Computed values

r2SCAN meta-GGA predicts that Fe1 Ni1 Pd1 Pt1 in #160 has a volume of the conventional unit cell (hexagonal axes) of 162.0 Å³ and a number of atoms in the cell of 12.